formula, symmetry, case, functional, result
intermetallic SrCuGa3, No. 63, -, r²SCAN, states at the Fermi level 0.34 per eV per atom
SrCa5O6, C2/m, "(10-1) surface, ending in SrCa5O6 over SrCa5O6", r²SCAN, surface energy 0.74 J/m²